Q: What does r2SCAN give for LuAlO3 (Imma)?
A: The ratio of bulk to shear moduli (K/G) is 1.95, the P-wave velocity VP is 6.51 km/s, the transverse speed of sound is 3.60 km/s, the average sound velocity is 4.01 km/s, the ΘD is 555 K and the lower limit of lattice thermal conductivity is 1.7 W/mK.

Task: estimate the r2SCAN result for ScRu₆Ga₅ (Cmmm).
Answer: mean atoms-in-molecules (AIM) charge on Sc 1.52 e, mean atoms-in-molecules (AIM) charge on Ru -0.62 e and mean atoms-in-molecules (AIM) charge on Ga 0.44 e

Task: estimate the r²SCAN+rVV10 result for BaLaAuTeSe2 (Cmcm).
Answer: ΔE_hull 62 meV per atom, cohesive energy of the solid 4.72 eV/atom, D_calc 6.81 g cm⁻³ and heat of formation with spin-orbit effects included -1.690 eV/atom

Task: estimate the HSE06 + SOC result for antiperovskite Sr₃SbN (Pm3̄m).
Answer: ni(600 K) 6.3e+15 cm^-3 and ni(900 K) 2.1e+17 cm^-3

Q: What does r²SCAN+rVV10 with HSE06 band edges give for Ta(110) on HfO2(001) (baddeleyite structure)?
A: The Ec − EF at the interface is 1.39 eV.

Task: estimate the HSE06 result for a pair made of Te on the P site and Te on the P site in zinc-blende GaP.
Answer: E_bind (isolated defects minus complex) for Te_P• + Te_P• ⇌ (Te_P–Te_P)•• -0.35 eV

Q: What does r²SCAN+U give for KFePtO₄ (Pmc2₁)?
A: The calculated Eg^dir is 1.65 eV.

Q: What does HSE06 give for neutral antisite Pt on the Ag sublattice (next to 8 Ag and 4 Pt) in Pt₇Ag₅ (P2/m) (in the platinum-rich limit, using a cell of 24 atoms) (remark: doubtful: it includes the strain energy of another functional's geometry)?
A: The ΔEf is 0.17 eV.

Q: What does r2SCAN give for CrNi4Cu (P4/mmm)?
A: The Fermi-level DOS projected onto Cr 3d orbitals (per eV per Cr atom) is 0.59, the Fermi-level DOS projected onto Ni 3d orbitals (per eV per Ni atom) is 1.25 and the Fermi-level DOS projected onto Cu 3d orbitals (per eV per Cu atom) is 0.29.

Task: estimate the r2SCAN result for Cu2GaAlS4 (I-4).
Answer: in-plane (ab) hole effective mass 1.4 m0 and hole effective mass along the c axis 0.93 m0

Task: estimate the r2SCAN result for Sr₂NiGe (R3m).
Answer: DOS near EF (about ±0.2 eV) 0.829 states/eV per atom, average Fermi velocity 2.694 10⁵ m/s, intraband plasma frequency ωp (isotropic average) 2.891 eV, unscreened plasma energy in the basal plane 3.456 eV, free-carrier plasma energy in the c direction 1.086 eV and (ρλ)_avg over directions 22.84 10⁻¹⁶ Ω m²

Q: What does r²SCAN+rVV10 give for amorphous Al₀.₃₈Nb₀.₁₁Te₀.₅₁O₁.₈₆₅ (remark: a learned potential made the glass)?
A: The harmonic specific heat at 100 K is 0.191 J/(g K), the harmonic specific heat at 150 K is 0.281 J/(g K), the harmonic specific heat at 200 K is 0.353 J/(g K), the harmonic specific heat at 250 K is 0.409 J/(g K), the harmonic specific heat at 300 K is 0.452 J/(g K) and the harmonic specific heat at 400 K is 0.508 J/(g K).

Q: What does r²SCAN+rVV10 give for amorphous Ge₀.₂₁Sb₀.₂₉Te₀.₅ (remark: a learned potential made the glass)?
A: The material density is 5.749 g cm⁻³, the elastic modulus is 22.6 GPa, the ⟨CN⟩ is 2.88, the average bond distance is 2.815 Å and the per-atom formation energy is 0.0446 eV/atom.

Task: estimate the r²SCAN shifted to the HSE06 gap + SOC result for Bi2Te2Se (P21/m).
Answer: calculated absorption onset relative to the band gap 0.27 eV, photon energy at which the direct absorption coefficient reaches 10 μm⁻¹ 0.81 eV, direct absorption coefficient at 589 nm 64 per μm and limiting efficiency of a 0.5-micrometre-thick solar cell based on the direct absorption spectrum 3.5 %

Task: estimate the r²SCAN+rVV10 result for Rb3GaSb2 (Ibam).
Answer: mean atomic volume 40.5 Å^3/atom

Task: estimate the r2SCAN result for PuFeZn₂H₈ (P3̄m1).
Answer: calculated energy gap for the semiconducting spin direction 1.95 eV

Task: estimate the r²SCAN+rVV10 result for the 121Sb Mössbauer spectrum of BiSbTe3 (P2/m).
Answer: Sb isomer shift δ (vs. InSb) -6.14 mm/s, Sb Mössbauer quadrupole coupling constant e²qQ 0.15 mm/s, Sb-site Vzz -0.33 ×10²¹ V/m² and electric field gradient asymmetry η at the antimony nucleus 0.10

Q: What does r2SCAN give for Y₃AlO₆ (Cmc2₁)?
A: The F_vib(50 K) is 68 meV per atom, the F_vib(100 K) is 67 meV per atom, the F_vib(200 K) is 59 meV per atom, the F_vib(298 K) is 44 meV per atom, the F_vib(600 K) is -38 meV per atom and the F_vib(1000 K) is -202 meV per atom.

Task: estimate the r2SCAN result for Ca₃RhSn₃ (C2/m).
Answer: rhodium 4d occupation number per atom 8.6, DOS-weighted average of E − EF over occupied Rh 4d states -2.09 eV, tin 5s occupation number per atom 1.6, DOS-weighted average of E − EF over occupied Sn 5s states -7.36 eV, tin 5p occupation number per atom 3.4 and DOS-weighted average of E − EF over occupied Sn 5p states -2.17 eV

Task: estimate the PET-OMat-S (machine-learned potential) result for Gd₂Au₂In (P4/mbm).
Answer: formation energy -0.80 eV/atom

Task: estimate the r²SCAN+rVV10 result for Tl₂HgSiSe₄ (I4̄2m).
Answer: ΔE_hull 0.0 meV per atom, cohesive energy of the solid 3.11 eV/atom, D_calc 7.39 g cm⁻³ and heat of formation with spin-orbit effects included -0.440 eV/atom
As measured, Tl2HgSiSe4 (I-42m) has a density of 7.39 g/cm³ (tetragonal, X-ray density).

Q: What does r²SCAN+U give for Li4Ni3Mn3Te2O16 (Cm)?
A: The Js is 0.20 T.

Task: estimate the r2SCAN result for CrGeO₄ (P4̄2₁m).
Answer: mean atomic volume 9.4 Å^3/atom

Task: estimate the HISS result for a ZrTiCoPd(110) slab (P4mm) (8.3 Å thick film).
Answer: calculated electronic band gap 0.00 eV

Q: What does r²SCAN with HSE06 band edges give for antisite Zn on the S sublattice in Zn₃P₂S₈ (P4̄n2) (8i site, fractional coordinates 0.02, 0.75, 0.86, growth regime where this defect forms most readily)?
A: The formation energy at the VBM for charge state +4 is 0.49 eV, the formation energy at the VBM for charge state +3 is 0.03 eV, the formation energy at the VBM for charge state +2 is 0.01 eV, the formation energy at the VBM for charge state +1 is 2.26 eV, the formation energy at the VBM for charge state 0 is 4.41 eV and the formation energy at the VBM for charge state -1 is 7.04 eV.

Task: estimate the r²SCAN+U result for FeV₃O₈ (Amm2).
Answer: elastic shear modulus 89 GPa and Young's modulus E 227 GPa

Task: estimate the r2SCAN result for CaB2H8 (C222).
Answer: mean atomic volume 8.0 Å^3/atom

Q: What does r²SCAN+rVV10 give for a TiTe₄(110) slab (P4/mcc) (Te termination above Te and Ti)?
A: The WF is 4.48 eV.

Task: estimate the r2SCAN result for Ca₂MgRh₃ (P6₃/mmc).
Answer: lightness (L*) 82, CIELAB red-green coordinate a* -2, b* 6 and CIE 1976 a,b chroma 7

Task: estimate the r2SCAN result for HfMn3Rh4 (Im-3m).
Answer: R(450 nm) 47 %, R(550 nm) 47 %, R(633 nm) 52 % and R(650 nm) 53 %

Task: estimate the r²SCAN+U result for hexagonal YFeO₃ (P6₃cm).
Answer: energy separation to the next valence band of the same spin 0.00 eV

Q: What does r²SCAN+rVV10 give for monolayer MoSSe (Se side down) on Au(110)?
A: The rigid work of separation is 0.785 J/m², the vertical distance between the monolayer and the surface is 2.611 Å, the contact work function is 5.068 eV and the vacuum level change (sheet-covered minus bare surface) is 0.039 eV.